formula; symmetry; theory; result
Au2HfBr6; C2/c; r²SCAN+rVV10; "average Bader charge of Au 0.21 e; average Bader charge of Hf 2.27 e; average Bader charge of Br -0.45 e"
Li6NBr3; Ibca; r²SCAN; ΔHf -1.24 eV atom⁻¹